DFT results

| Compound | Symmetry | Method | Calculated band gap [eV] |
|---|---|---|---|
| Sc4GeSe2O | P2/m | HSE06 hybrid DFT | 0.00 |